Compound  Method  Elastic stiffness C11 [GPa]  Elastic stiffness C12 [GPa]  Elastic stiffness C44 [GPa]
luzonite-type In0.25Ga0.75N  r2SCAN  251  143  131